With DFT-PBEsol, we obtain for the Fe-Co-Pb compound FeCo2Pb [#225] an elastic constant C12 of 149.6 GPa, an elastic constant C44 of 53.93 GPa, a largest single-site spin moment (m_max) of 2.965 Bohr magnetons, a Poisson's ratio (Hill) of 0.401, a polycrystalline P-wave velocity of 4.212 km s⁻¹ and a v_t (polycrystal) of 1.711 km s⁻¹.